Calculations on Ti2W2S5Se3 (space group Cm) with r2SCAN+D3(BJ) yield a volume of 19.3 A^3/atom.
Calculations on RhIn2 (space group P4/mmm, no. 123) with hybrid DFT (HSE06) yield a near-Fermi-level density of states (DOS, window half-width ≈ 0.4 eV) of 0.381 states/eV per atom.